Simulation summary

[r²SCAN] ScFePd6 [Fm-3m, no. 225]: D(EF) = 0.49 per eV per atom
[RS-DDH] CdHgZnTe3 [Imm2]: calculated lowest direct bandgap = 0.916 eV
[GGA-PBEsol] ordered Mg0.25Zn0.75Te [Pm, no. 6]: lowest optical phonon frequency at Γ (imaginary shown as negative) = 37.09 1/cm
[GGA-PBEsol] PuCo2Si2 [Fmmm, no. 69], +2.25% axial strain in the [100] direction: unit-cell parameter a = 5.508 Å, lattice parameter b = 5.395 Å, unit-cell parameter c = 9.658 Å, ρ_calc = 9.675 g/cm³, mean nearest-neighbor separation = 2.402 Å, d_min(Si–first shell) = 2.261 Å
[r²SCAN] Ag6SnSO8 [I41/amd, no. 141]: formation energy = -0.8 eV atom⁻¹
[HSE] Sr2BiV3O11 [P-1, no. 2], vanadium-on-bismuth antisite defect: (1-/2-) level relative to the valence band maximum = 3.77 eV, (1-/2-) level's depth below the conduction band minimum = 0.28 eV
[r2SCAN with HSE06 band edges] scheelite-type LaAsO4, magnesium replacing lanthanum (MgLa): number of unpaired electrons (q = +1) = 0.00, number of unpaired electrons (q = 0) = 1, number of unpaired electrons (q = -1) = 0.00
[r²SCAN] Li2MnInS4 [P2/m, no. 10]: magnetization = 0.33 T, spin polarisation P(EF) = 100 %
[r²SCAN] hexagonal perovskite Ba3ZnRu2O9: pressure derivative of the highest mode frequency = 6.8 cm-1/GPa, mode Grüneisen parameter γ of the highest optical phonon = 1.08, minimum mode Grüneisen parameter γ_min (ω ≥ 50 cm-1) = -0.58, volumetric elastic modulus = 121 GPa
[r²SCAN] NaBN2H6 [P21/c, no. 14]: frequency ω of the strongest infrared-active mode = 2320 1/cm, intensity of the strongest infrared line = 527 km/mol, sum of IR intensities = 3169 km/mol, frequency of the highest polar LO mode = 3490 1/cm
[PET-OMat-S (machine-learned potential)] MgCdSSe [P3m1]: average volume per atom = 26 A^3/atom
[r2SCAN+rVV10+SOC] Sn5Ge4Si3 [Pm], neutral Ge vacancy (next to 2 Si and 2 Sn), 24-atom cell, from the pure elements (remark: doubtful: it includes the strain energy of another functional's geometry): E_form = 1.5 eV
[optPBE-vdW] MgZn2In2O6 [R3m], +2% biaxial strain in the (11-20) plane: calculated Eg = 1.1 eV
[HSE06 + spin-orbit coupling] Na4OBr2 [I4/mmm, no. 139], electrons: thermopower at 900 K for a doping level of 1e+18 cm⁻³ = -497 μV K⁻¹, thermopower at 900 K for a doping level of 1e+19 cm⁻³ = -302 μV K⁻¹, thermopower at 900 K for a doping level of 1e+20 cm⁻³ = -128 μV K⁻¹
[r²SCAN] SrNiSn2 [Cmcm]: elastic stiffness C11 = 96.5 GPa, elastic stiffness C12 = 45.0 GPa, elastic stiffness C13 = 25.8 GPa, elastic stiffness C22 = 104 GPa, elastic stiffness C23 = 58.7 GPa, elastic stiffness C33 = 123 GPa
[r2SCAN+rVV10] Rb2TlMg2Br7 [I4/mmm, no. 139]: electron effective mass m* = 0.47 mₑ
[RPBE] Mn13Si2 [P-1], (001) surface (remark: relaxed again to a volume 9% smaller than its try's): nitrogen adsorption energy calculated with the RPBE functional = -1.01 eV
[r²SCAN] Au4Zn3Al [I4/mmm, no. 139]: ε″ (interband, 0.5 eV) = 34, ε″ (interband, 0.75 eV) = 24, ε″ (interband, 1 eV) = 17, ε″ (interband, 1.25 eV) = 11, ε″ (interband, 1.5 eV) = 15, ε″ (interband, 2 eV) = 20
[r2SCAN with HSE06 band edges] monoclinic HfO2, manganese interstitial (Mn_i) (remark: further charges may be stable): (4+/3+) level relative to the valence band maximum = 0.47 eV, (4+/3+) level's depth below the conduction band minimum = 5.21 eV, (3+/2+) level relative to the valence band maximum = 2.16 eV, (3+/2+) level's depth below the conduction band minimum = 3.53 eV, (2+/1+) level relative to the valence band maximum = 3.91 eV, (2+/1+) level's depth below the conduction band minimum = 1.78 eV
[HSE] Ru6Cd5P [Immm]: total magnetic moment per atom = 0.5 μB per atom
[r2SCAN+rVV10] a-La–Lu–O–N (32.1 at.% La, 9.6 at.% Lu, 50.2 at.% O and 8.2 at.% N) (remark: a learned potential made the glass; this method failed its lab check; its conductivities tend to be low): Allen-Feldman thermal conductivity at 100 K = 0.433 W m⁻¹ K⁻¹, Allen-Feldman thermal conductivity at 150 K = 0.551 W m⁻¹ K⁻¹, Allen-Feldman thermal conductivity at 200 K = 0.626 W m⁻¹ K⁻¹, Allen-Feldman thermal conductivity at 250 K = 0.673 W m⁻¹ K⁻¹, Allen-Feldman thermal conductivity at 400 K = 0.739 W m⁻¹ K⁻¹, Allen-Feldman thermal conductivity at 500 K = 0.757 W m⁻¹ K⁻¹
[r²SCAN] CsPdH3 [P63/mmc]: average Bader volume of Cs = 41.3 Å^3, average Bader volume of Pd = 20.8 Å^3, average Bader volume of H = 9.5 Å^3
[r²SCAN] Mn2CoGe [F-43m, no. 216], external pressure of 12 GPa (remark: doubtful): average DOS within approximately ±0.2 eV of the Fermi level = 0.463 states/eV per atom, average Fermi velocity = 2.602 10⁵ m/s, spin polarization P close to the Fermi level = 99.78 %, largest single-site spin moment (m_max) = 3.208 μB
[r2SCAN+rVV10] cubic ZnAl2S4(100) deposited on cubic BN(100), lattice match 2: interface separation energy = 1.16 J m-2, shortest nearest-neighbor distance across the interface = 1.86 Å, interface dipole = 0.753 eV